DFT results

When monoclinic InRhCl6 (C2) is calculated with r2SCAN+rVV10, the average volume per atom is 24.1 Å3/atom.